Computed values

[HSE06] Ba₂AuP (barium gold phosphide) (space group R-3m, rhombohedral), (11-20) face, 13.9 Å thin film: surface electron affinity = 2.4 eV
[r2SCAN+rVV10] InSbSe (space group Pm), sheet, 2 layers (remark: doubtful): surface electron affinity = 3.7 eV
[r²SCAN] kononovite (NaMg(SO₄)F), (130) face, outermost layer 2 O, subsurface OF, from the bulk band edges: surface electron affinity = 1.1 eV
[HSE06] (100) CsRbH₂Cl₄ surface (space group I422, tetragonal), 7.2 Å thin film: surface electron affinity = 1.4 eV
[HSE06] (110) AlSbO₄ surface (space group I4₁md, tetragonal), outermost layer 2 O, subsurface AlSb, from the bulk band edges: surface electron affinity = 5.8 eV
[HSE06] (101) LaY(AsO₄)₂ surface (space group I-4, tetragonal), outermost layer Y, subsurface O, from the bulk band edges: surface electron affinity = 1.3 eV
[r²SCAN] TaVO5 (space group P21/c), (100) surface, ending in O over V and 2 O, from the bulk band edges: surface electron affinity = 6.2 eV
[LDA] ScBiO3 (space group Pnma), (100) surface, 5.8 Å film: surface electron affinity = 3.4 eV
[r²SCAN] Zn₂SnO₄ (zinc tin oxide) (space group Cmmm, orthorhombic), (110) face, 9.6 Å thin film: surface electron affinity = 4.6 eV; vs expt.: Zn2SnO4 (Fd-3m): surface electron affinity = 4.33 eV
[r²SCAN] (011) InOF surface (space group Fddd, orthorhombic), outermost layer half a plane of F, subsurface O, from the bulk band edges: surface electron affinity = 5.0 eV
[HSE06] Tb₃Cu₃Sb₄ (terbium copper antimonide) (space group I-43d, cubic), (211) face, outermost layer Cu, subsurface Sb, from the bulk band edges (remark: 4f levels left out): surface electron affinity = 4.7 eV
[r2SCAN+rVV10] (110) Ca₂SiSe₄ surface (space group Pnma, orthorhombic), outermost layer Se, subsurface Se, from the bulk band edges: surface electron affinity = 3.7 eV
[r²SCAN] InGaN2 (space group Pmc21), (100) surface, ending in GaN over InN, from the bulk band edges: surface electron affinity = 5.3 eV
[HSE06] GaPO4 (space group C2221), (110) surface, ending in GaO over O, from the bulk band edges: surface electron affinity = 3.4 eV
[r²SCAN] LaY₃S₆ (lanthanum yttrium sulfide) (space group P2₁/m, monoclinic), (100) face, outermost layer S, subsurface Y and S, from the bulk band edges: surface electron affinity = 3.9 eV
[PBEsol] ZrSSe, two-dimensional crystal (remark: doubtful): electron affinity = 5.7 eV
[HSE06] (110) B₄CO₄ surface (space group I-4, tetragonal), 4.0 Å thin film: surface electron affinity = 3.4 eV
[HSE06] ZnPtF6 (space group R-3), (0001) surface, ending in half a plane of Zn over 3 F, from the bulk band edges: surface electron affinity = 6.5 eV
[r2SCAN+rVV10] Ba₂ErCl₇ (barium erbium chloride) (space group P2₁/c, monoclinic), (010) face, outermost layer Cl, subsurface Ba, from the bulk band edges (remark: 4f levels left out): surface electron affinity = 1.8 eV
[HSE06] (010) perovskite LaRhO₃ surface, outermost layer half a plane of Rh, subsurface O, from the bulk band edges: surface electron affinity = 4.5 eV
[r2SCAN+rVV10] (021) C₂H₄LiO₅P surface (space group P2₁/c, monoclinic), outermost layer H, subsurface half a plane of H, LiO and 2 O, from the bulk band edges: surface electron affinity = 1.3 eV
[HSE06] (02-21) Cu₃VTe₃S surface (space group R3m, rhombohedral), outermost layer V, subsurface TeS, from the bulk band edges: surface electron affinity = 3.1 eV
[HSE06] HgZnS₂ (mercury zinc sulfide) (space group Cm, monoclinic), (30-1) face, outermost layer S, subsurface Hg₂Zn₂S₃, from the bulk band edges: surface electron affinity = 4.8 eV
[r²SCAN] Cu3Mo2O9 (space group P-1), (010) surface, ending in O over O and Mo, from the bulk band edges: surface electron affinity = 6.7 eV
[HSE06] Sr₂ZrSnO₆ (strontium zirconium tin oxide) (space group Fm-3m, cubic), (210) face, outermost layer half a plane of Sr₂O₂, subsurface ZrSnO₄, from the bulk band edges: surface electron affinity = -0.3 eV
[HSE06] C5H9ErN2O8 (space group C2221), (100) surface, ending in half a plane of H6C4 over 2 H, from the bulk band edges (remark: 4f levels left out): surface electron affinity = 1.7 eV
[TPSS] (110) SnGe₂Se₂Te surface (space group Cmc2₁, orthorhombic), 17.1 Å thin film: surface electron affinity = 3.6 eV
[HSE06] (221) CuBSeS surface (space group Cc, monoclinic), outermost layer Se, subsurface CuB₂SeS, from the bulk band edges: surface electron affinity = 3.3 eV
[HSE06] (010) Ba₂BiSbO₆ surface (space group C2/m, monoclinic), 12.0 Å thin film: surface electron affinity = 2.9 eV